Computed values

| Crystal | Space group | Case | Method | Remark | Calculated bandgap of the PV cell absorber [eV] |
|---|---|---|---|---|---|
| ZnBe2Te3 | Cc | light: lamp, lifetime: 1, gap: HSE06, bands: semilocal, shift: -0.24 | HSE06, with r²SCAN's spin-orbit correction and a shift set by hand | with an input set by hand | 2.25 |